| compound | symmetry | case | functional | remark | result |
|---|---|---|---|---|---|
| Ca2IrH5 | I4mm | - | DFT (r2SCAN) | without LO-TO splitting | top optical phonon 2037 cm-1 |
| GaAl3BP5 | R3m | (10-10) in-plane biaxial strain of -0.5% | PET-MAD-S 1.6 (machine-learned potential) | - | energy relative to the unstrained cell 0.478 meV/atom; mean in-plane stress, positive in tension -0.898 GPa |
| Bi2Se3(0001) covered by Ba2ZnSb2(110) | - | - | r²SCAN+rVV10 | - | work of separation 0.445 J/m²; shortest distance across 3.20 Å; interface dipole -2.02 eV |
| LiAc2RuO6 | P21/c | - | DFT (r2SCAN) | - | field gradient Vzz (Ru) 0.56 ×10²¹ V/m²; field gradient's asymmetry (Ru) 0.87; quadrupole coupling size (Ru) 6.27 MHz; highest NQR line (Ru) 1.70 MHz |
| Cs5AsP4Se12 | P42/m | - | r²SCAN+rVV10 | - | energy above hull 0.0 meV/atom; cohesive energy 3.20 eV/atom; density 4.16 g/cm³ |
| C22H14N4O4 | P-1 | - | r²SCAN+rVV10 | - | electrons per atom (filled shells, N 2p) 2.9; band centre from the valence band top (filled shells, N 2p) -7.26 eV |
| melt-quenched amorphous Sn–In–Ge–O (17.3 at.% Sn, 12.4 at.% In, 5.7 at.% Ge and 64.6 at.% O) | - | - | r²SCAN+rVV10 | a learned potential made the glass; this method failed its lab check; its conductivities tend to be low | Allen-Feldman thermal conductivity (100 K) 0.436 W/(m K); Allen-Feldman thermal conductivity (150 K) 0.577 W/(m K); Allen-Feldman thermal conductivity (200 K) 0.675 W/(m K); Allen-Feldman thermal conductivity (250 K) 0.744 W/(m K); Allen-Feldman thermal conductivity (400 K) 0.851 W/(m K); Allen-Feldman thermal conductivity (500 K) 0.884 W/(m K) |
| Li2TlPO4 | I-42m | - | r²SCAN+D4 | - | volume 12.3 Å³/atom |
| Y2CoNiAl4 | Amm2 | - | DFT (r2SCAN) | - | permittivity at 633 nm (ε1) 0.84; permittivity at 633 nm (ε2) 19 |
| K2SmP2S7 | C2 | - | r²SCAN and r²SCAN+rVV10 | - | electronic permittivity 4.11; ionic permittivity 3.90; refractive index 2.03; birefringence 0.292; reflectance below the gap 0.115; electronic polarisability 38.0 Å³ per formula unit |
| Sr3Fe2IrO9 | C2/m | 193Ir Mössbauer spectrum | DFT (r2SCAN) | - | isomer shift against Ir metal (Ir) 0.69 mm/s |
| Ca3Zn2Ga | P4/mmm | - | DFT (r2SCAN) | - | resistivity times mean free path along worst axis 17.1 ×10⁻¹⁶ Ω m² |
| Ti6NbAlC4 | P-6m2 | - | DFT-PBEsol | without LO-TO splitting | top optical phonon 674 cm-1 |
| In4S3 | Pnnm | mobile holes (h⁺) | r²SCAN with spin–orbit coupling | The undoped crystal's own electrons and holes change the coefficient by 10 μV/K or more up to 10¹⁸ per cm³ at 900 K, and the second set's often at heavier doping and lower temperature too. Those values hang on the gap, and on giving electrons and holes the same relaxation time. r2SCAN usually makes a gap too narrow. HSE06 gives these bands a gap of 1.03 eV | highest power factor over relaxation time (with a coefficient of at least 100 microvolt per K, 300 K) 3.9 ×10¹⁰ W/(m K² s) |
| Mg3LaAl8 | P3 | neutral Mg-on-Al antisite (site 1 of 4), 36-atom cell, from the pure elements | LDA+SOC | doubtful: it includes the strain energy of another functional's geometry | defect formation energy 0.15 eV |
| Sr2BN2I | P21/m | calculated at 600 K | DFT (r2SCAN) | - | lattice thermal conductivity 0.90 W/(m K); isotopically pure lattice thermal conductivity 0.90 W/(m K); lattice thermal conductivity in 100 nm grains 0.81 W/(m K); lattice thermal diffusivity 0.58 mm²/s; isochoric heat capacity 1.55 MJ/(m³ K) |
| half-Heusler YNiBi | - | - | DFT (r2SCAN) | - | density 8.83 g/cm³; energy above competing phases -3 meV/atom; cohesive energy 4.44 eV/atom |
| Ag3NbTe2S2 | Cmm2 | - | r²SCAN+rVV10 and r²SCAN | - | largest longitudinal e 0.11 C/m²; largest longitudinal d 5.6 pC/N; largest shear d 12.3 pC/N; size of hydrostatic d 1.7 pC/N; largest longitudinal g 97.5 mV m/N; largest thickness coupling k2 0.6 % |
| Tl4TeBrF | P21/m | - | r²SCAN+rVV10 | - | mean Bader basin volume (Tl) 30.5 Å³; mean Bader basin volume (Te) 41.0 Å³; mean Bader basin volume (Br) 37.9 Å³; mean Bader basin volume (F) 14.4 Å³ |
| CuMnGaO3 | P3m1 | - | r²SCAN+U | - | gain of a spin spiral over the lowest collinear order 17.2 meV per magnetic atom; twist of the spin spiral 814 ° per nm; period of the spin spiral 4 Å; angle from collinear of the spiral's nearest spins that turn 60 ° |
| Ba2CoPO6 | Fm-3m | - | MS-B86bl | - | energy of formation -1.89 eV/atom |
| K2ZnBr4 | P21 | electrons | r²SCAN with spin–orbit coupling | - | highest power factor over relaxation time (300 K) 2.6 ×10¹⁰ W/(m K² s); highest power factor over relaxation time (600 K) 7.0 ×10¹⁰ W/(m K² s); highest power factor over relaxation time (900 K) 12 ×10¹⁰ W/(m K² s) |
| Sc2GaSn3(001) slab | I41/amd | - | DFT (r2SCAN) | - | surface energy 0.79 J/m2 |
| Cu2SbF8 | C2/m | - | r²SCAN+U | - | field gradient Vzz (Cu) -9.40 ×10²¹ V/m²; field gradient's asymmetry (Cu) 0.25; quadrupole coupling size (Cu) 50.0 MHz; highest NQR line (Cu) 25.2 MHz; field gradient Vzz (Sb) 8.85 ×10²¹ V/m²; field gradient's asymmetry (Sb) 0.33 |
| AgCNSe | Pnnm | fixed AgCNS cell | DFT (r2SCAN) | - | mean distance to the nearest neighbour 1.571 Å; mean distance from the Se site to its first shell of neighbours 1.800 Å |
| YMnGe3 | P63/mmc | - | DFT (r2SCAN) | - | reflectance (450 nm) 54 %; reflectance (550 nm) 54 %; reflectance (633 nm) 55 %; reflectance (650 nm) 54 % |
| C24H18Cl2N4O2 | P-1 | - | r²SCAN+rVV10 | - | electron density of states mass 3.6 m_e; effective density of conduction states at 300 K 1.7e+20 per cm³; distance to the next conduction band 0.69 eV; hole mass 1.6 m_e; hole density of states mass 2.5 m_e; effective density of valence states at 300 K 9.9e+19 per cm³ |
| BaPdCr2O8 | P-3 | - | DFT (r2SCAN) | - | elastic constant (C15) -4.5 GPa |
| SrB4O6F2 | P-1 | free carriers (electrons) | HSE06 with spin–orbit coupling | - | Seebeck coefficient at 900 K (doping 1e+18 per cm³) -582 μV/K; Seebeck coefficient at 900 K (doping 1e+19 per cm³) -384 μV/K; Seebeck coefficient at 900 K (doping 1e+20 per cm³) -196 μV/K |
| NaAlW2O8 | C2/c | calculated at 300 K | DFT (r2SCAN) | - | lattice thermal conductivity within one 100 nm grain (a) 2.3 W/(m K); lattice thermal conductivity within one 100 nm grain (b) 1.6 W/(m K); lattice thermal conductivity within one 100 nm grain (c) 0.99 W/(m K) |
| Ta12C7N | R3 | - | DFT (r2SCAN) | - | net moment 0.00 μB/atom |
| ZnScInSe3 | P21/m | - | r²SCAN+rVV10 | - | mean Bader charge (Zn) 0.74 e; mean Bader charge (Sc) 1.79 e; mean Bader charge (In) 0.67 e; mean Bader charge (Se) -1.07 e |